DFT results

## SrMg5Au3 (Cmcm)
r2SCAN results
resistivity times mean free path along worst axis: 27.3 ×10⁻¹⁶ Ω m²